Computed values

Within r2SCAN+rVV10 with HSE06 band edges, a N dopant on a Se site in AlCdAsSe (space group R3m) is found to have a (-1/0) charge transition level above the VBM of 0.07 eV and a (-1/0) charge transition level below the CBM of 1.93 eV.